Calculated properties

| Crystal | Space group | Method | Result |
|---|---|---|---|
| C₁₆H₁₂Cl₂CoN₈ | P1̄ | HSE | theoretical smallest direct gap 3.64 eV |
| Br₆Cs₂InLi | R3̄m | HSE | theoretical smallest direct gap 3.42 eV; theoretical E_gap with SO coupling 3.36 eV |
| C₉H₁₃NO₃S₂ | Pmn2₁ | HSE | theoretical smallest direct gap 4.55 eV; theoretical E_gap with SO coupling 4.55 eV |
| CdCu₂Se₄Si | Pmn2₁ | HSE | theoretical smallest direct gap 1.62 eV |
| elpasolite F₆NaRb₂Y | - | HSE | theoretical smallest direct gap 8.84 eV; theoretical E_gap with SO coupling 8.83 eV |
| SeSi | Cmc2₁ | HSE | theoretical smallest direct gap 0.99 eV |
| Br₆CsGeSc | P312 | HSE | theoretical smallest direct gap 3.87 eV; theoretical E_gap with SO coupling 3.79 eV |
| Cr₂Ni₂Se₅ | C2/m | r2SCAN+rVV10 | theoretical smallest direct gap 0.31 eV |
| Ba₂I₂Te | P3̄m1 | HSE | theoretical smallest direct gap 3.63 eV |
| PbSb2O6-type SrSb2O6 | P-31m | r2SCANh | theoretical smallest direct gap 4.99 eV; D_calc 5.46 g cm⁻³; E_compound − E_competing phases -103 meV/atom |
| O₈SbSn₂Tl | Cmmm | r²SCAN | theoretical smallest direct gap 1.00 eV; theoretical E_gap with SO coupling 0.87 eV |
| HfN₂O₇ | P2₁ | r2SCAN+rVV10 | theoretical smallest direct gap 4.07 eV |
| BiCa₂F | P2₁/c | HSE | theoretical smallest direct gap 1.56 eV |
| AgAlSeS | I212121 | HSE | theoretical smallest direct gap 2.78 eV |
| Na₅O₁₃PSi₂Ti₂ | P1̄ | r²SCAN | theoretical smallest direct gap 3.10 eV |
| CaI₂N₂Sr₃ | Cm | HSE | theoretical smallest direct gap 2.97 eV; theoretical E_gap with SO coupling 2.96 eV; theoretical minimum direct band gap with spin-orbit coupling 2.96 eV |